[DFT (PBE)] PbGe3O8 in Immm: volume of the unit cell (24 atoms) = 262.9 Å³